| Crystal | Space group | Theory | Result |
|---|---|---|---|
| N4TaZr3 | R-3m, rhombohedral | r2SCAN meta-GGA | unit-cell volume (hexagonal axes, 24 atoms) 279.6 Å³; volume per atom 11.65 Å³ |
| IrMgO6Sr2 | Fm-3m, cubic | MACE-MPA-0 (machine-learned potential) | unit-cell volume (Z = 4) 508.1 Å³ |
| Be3CdSe2Te2 | Fmm2, orthorhombic | r2SCAN meta-GGA | unit-cell volume (32 atoms) 719.8 Å³; volume per atom 22.49 Å³ |
| Rh2YZr | Pm-3m, cubic | r2SCAN+rVV10 | unit-cell volume (16 atoms) 298.4 Å³ |
| BInN2 | P-6m2, hexagonal | DFT-LDA | unit-cell volume (Z = 1) 57.82 Å³; volume per atom 14.45 Å³ |
| HfSe2 | P42/nmc | DFT (PBE) | unit-cell volume 142.9 Å³; number of atoms in the cell 6 |
| FNb2O7Sb | Amm2, orthorhombic | SevenNet-0 (machine-learned potential) | unit-cell volume (Z = 2) 278.7 Å³ |
| O6PdSr2W | Fm-3m, cubic | DFT (PBEsol) | unit-cell volume 525.2 Å³; number of atoms in the cell 40 |
| AlO6Sc3 | P-3m1, trigonal | SevenNet-l3i5 (machine-learned potential) | unit-cell volume (10 atoms) 119.6 Å³; volume per atom 11.96 Å³ |
| Lu4MgN2Ti2Zn | I4/mmm, tetragonal | r2SCAN meta-GGA | unit-cell volume (20 atoms) 361.7 Å³ |
| Ca2Al4SeS7 | Pm | DFT (PBEsol) | unit-cell volume 302.7 Å³; number of formula units Z 1 |
| Sc2RhNi | P4/mmm | r2SCAN meta-GGA | unit-cell volume (Z = 1) 64.34 Å³; volume per atom 16.09 Å³ |
| Mg7S3SeTe3 | R3m, rhombohedral | PET-OMat-S (machine-learned potential) | unit-cell volume (hexagonal axes) 1184 Å³; number of atoms in the cell 42; volume per atom 28.20 Å³ |
| CdHg3Zn4Se8 | P3m1 | SevenNet-0 (machine-learned potential) | unit-cell volume 431.9 Å³; number of formula units Z 1 |
| Co2IP | P-6m2, hexagonal | DFT (PBE) | unit-cell volume 63.89 Å³; number of atoms in the cell 4; volume per atom 15.97 Å³ |
| ordered Mg0.75Hg0.25S | P-43m, cubic | r2SCAN+rVV10 | unit-cell volume 185.7 Å³; number of atoms in the cell 8 |